Simulation summary

crystal	space group	system	functional	average Se 3d5/2 screening shift [eV]
NbSe2Br2	C2/m	element: Se	r²SCAN	0.65